Simulation summary

Compound, Symmetry, Case, Functional, Phonon-limited resistivity at 300 K [μΩ cm]
ZrCuPdAl, F-43m, lattice parameters set to ZrIrPdAl values, DFT (r2SCAN), 47
SrPt3P, P4/nmm, -, DFT (r2SCAN), 180
LaPt2Zn2, I4/mmm, -, PBEsol + spin-orbit coupling, 25
Pd2PtAl, P4/mmm, -, DFT (r2SCAN), 6
NbIr5Al4, P4/mmm, -, DFT (r2SCAN), 5
Ti3GaC2 MAX phase, -, -, DFT (r2SCAN), 19
TaNb2W2Mo, Amm2, -, DFT (r2SCAN), 7
Sc3RuGa2Al3, P-62m, -, DFT-PBEsol, 27
RhCo2Al4, R-3m, -, DFT (r2SCAN), 17
MnPd7Ge2, I4/mmm, -, DFT-PBEsol, 15
WAl, P4/nmm, -, DFT (r2SCAN), 14
CaPdIn2, Cmcm, -, DFT (r2SCAN), 16
Zr2NbBeB5, P3m1, -, DFT (r2SCAN), 11